{"compound": "Zn3Cd2CuO6", "space_group": "R3, no. 146", "method": "PBEsol+SOC", "remark": "another spin order may be lower", "net magnetic moment [μB per formula unit]": 1.00}
{"compound": "PtPdRuO6", "space_group": "P312, no. 149", "method": "SCAN", "remark": "another spin order may be lower", "net magnetic moment [μB per formula unit]": 2.00}
{"compound": "AlKRb2F6", "space_group": "Fm-3m, no. 225", "method": "r2SCAN meta-GGA", "net magnetic moment [μB per formula unit]": 0.00}
{"compound": "Pd4W", "space_group": "R-3m, no. 166", "method": "r²SCAN+rVV10", "net magnetic moment [μB per formula unit]": 0.00}
{"compound": "OsNiLa2Si6", "space_group": "P4mm, no. 99", "method": "r²SCAN+rVV10", "net magnetic moment [μB per formula unit]": 0.00}
{"compound": "Ti7LiN8", "space_group": "Pmmm, no. 47", "method": "r2SCAN meta-GGA", "net magnetic moment [μB per formula unit]": 0.00}
{"compound": "Cu3CrW2", "space_group": "P1, no. 1", "method": "r2SCAN meta-GGA", "net magnetic moment [μB per formula unit]": 0.30}
{"compound": "GdNi4B", "space_group": "P6/mmm", "method": "PBE+U", "net magnetic moment [μB per formula unit]": 7.03}
{"compound": "Na2CdSnO4", "space_group": "Pmn21", "method": "r²SCAN+rVV10", "net magnetic moment [μB per formula unit]": 0.00}
{"compound": "Ba3V2O7", "space_group": "I4/mmm", "method": "r2SCAN meta-GGA", "remark": "the magnetic order is undecided", "net magnetic moment [μB per formula unit]": 2.00}
{"compound": "RuLaBa2O6", "space_group": "Fm-3m, no. 225", "method": "r2SCAN meta-GGA", "remark": "not the ground state", "net magnetic moment [μB per formula unit]": 3.0}
{"compound": "In5AuSe4S4", "space_group": "Cmm2, no. 35", "method": "r²SCAN+rVV10", "net magnetic moment [μB per formula unit]": 0.00}
{"compound": "KCrO2 (potassium chromite)", "space_group": "Cmcm, no. 63", "method": "GGA-PBEsol", "net magnetic moment [μB per formula unit]": 0.00}
{"compound": "half-Heusler SnPtMn", "space_group": "F-43m, no. 216", "method": "HSE06 hybrid DFT", "net magnetic moment [μB per formula unit]": 4.33}
{"compound": "Pb2GaF7", "space_group": "P-1", "method": "r2SCAN meta-GGA", "net magnetic moment [μB per formula unit]": 0.00}
{"compound": "ScIr2Sn2", "space_group": "Pmmn", "method": "r2SCAN meta-GGA", "net magnetic moment [μB per formula unit]": 0.00}
{"compound": "NiCo3Rh", "space_group": "Imm2, no. 44", "method": "GGA-PBEsol", "net magnetic moment [μB per formula unit]": 0.00}
{"compound": "Ti8KO8N4", "space_group": "P-3m1, no. 164", "method": "r2SCAN meta-GGA", "net magnetic moment [μB per formula unit]": 0.00}
{"compound": "Al4BeB2O10", "space_group": "P-1, no. 2", "method": "r2SCAN meta-GGA", "net magnetic moment [μB per formula unit]": 0.00}
{"compound": "C12H8MnN6O5", "space_group": "P-1", "method": "r²SCAN+rVV10", "net magnetic moment [μB per formula unit]": 0.00}
{"compound": "Be2MgP2", "space_group": "P-3m1, no. 164", "method": "r2SCAN meta-GGA", "net magnetic moment [μB per formula unit]": 0.00}
{"compound": "Pt5Co6Ir", "space_group": "Cmmm, no. 65", "method": "HSE12", "remark": "another spin order may be lower", "net magnetic moment [μB per formula unit]": 16.37}
{"compound": "Zn3Pd2Ce", "space_group": "P6/mmm, no. 191", "method": "r2SCAN meta-GGA", "net magnetic moment [μB per formula unit]": 1.36}
{"compound": "Hg2SiF5", "space_group": "Cm, no. 8", "method": "r²SCAN+rVV10", "net magnetic moment [μB per formula unit]": 0.00}